Calculated properties

Ag3NiAl4 [P4/mmm] by MACE-MPA-0 (machine-learned potential) -> lowest optical phonon at the zone centre (negative if imaginary) 31.54 cm⁻¹
MgAg3Zn2 [Cmmm] by r2SCAN -> elastic constant (C44) 66.6 GPa, elastic constant (C55) 57.6 GPa, elastic constant (C66) 13.3 GPa
monoclinic Cu2SiS3 [Cc], at 300 K by r2SCAN -> frequency below which heat is carried (50%) 37 cm-1, frequency below which heat is carried (90%) 62 cm-1
Li2Mn3F8 [P-1] by r2SCAN+U shifted to the HSE06 gap -> onset of direct absorption at 1 per μm 6.16 eV, calculated onset above band gap 1.14 eV, onset of direct absorption at 10 per μm 8.04 eV, direct absorption at 589 nm 0.00 per μm, efficiency of an ideal solar cell 0.5 μm thick by direct absorption 0.0 %
YTeS [Immm] by r2SCAN+rVV10 -> nearest neighbours (Y–S) 2.66 Å, nearest neighbours (Te–Te) 2.79 Å
Ta2Pt3S8 [Pbam] by r2SCAN -> nearest neighbours (Pt–S) 2.33 Å, nearest neighbours (Ta–S) 2.45 Å
Mn2Al [Fmmm] by PBEsol+DMFT -> largest lasting moment of a d shell in the paramagnet 0.312 μB, largest instantaneous moment of a d shell 1.995 μB, mass enhancement of the quasiparticles 1.451
zinc monosulfide [P3m1] by r2SCAN -> electron density of states mass 0.20 m_e, effective density of conduction states at 300 K 2.3e+18 per cm³, distance to the next conduction band 0.01 eV, hole mass 1.4 m_e, hole density of states mass 1.9 m_e, effective density of valence states at 300 K 6.8e+19 per cm³ [experiment: ZnS (phase not stated): hole mass 0.58 m_e]
AgSb(PO4)2 [P-3], electrons by HSE06+SOC -> Seebeck coefficient at 600 K (doping 1e+18 per cm³) -508 μV/K, Seebeck coefficient at 600 K (doping 1e+19 per cm³) -312 μV/K, Seebeck coefficient at 600 K (doping 1e+20 per cm³) -135 μV/K
Mn2Ti3W(PO4)6 [R3] by HSE06 -> calculated band gap 1.08 eV
RhGeSe [P21] by r2SCAN -> energy above hull 60 meV/atom, cohesive energy 4.47 eV/atom, density 7.88 g/cm³
Sc2CoGa2 [C2/m] by r2SCAN -> mean Bader charge (Sc) 1.52 e, mean Bader charge (Co) -1.09 e, mean Bader charge (Ga) -0.98 e
Li3In2(PO4)3 [R-3] by r2SCAN+SOC -> valence spin splitting 0.00 meV, valence spin splitting coefficient α 0.00 eV Å, conduction spin splitting 0.00 meV, conduction spin splitting coefficient α 0.00 eV Å
NaNbSiO5 [Pna21] by r2SCAN -> volume 14.1 Å³ per atom
CrMnPt6 [P4/mmm], +2% biaxial strain in the (110) plane, other dimensions held by SevenNet-0 (machine-learned potential) -> energy relative to the unstrained cell 16.35 meV/atom, mean in-plane stress, positive in tension 8.174 GPa
a-Zn0.64Sn0.31Ga0.05O1.335 by r2SCAN+rVV10 (remark: a learned potential made the glass) -> harmonic heat capacity (500 K) 0.510 J/(g K), harmonic heat capacity (600 K) 0.525 J/(g K)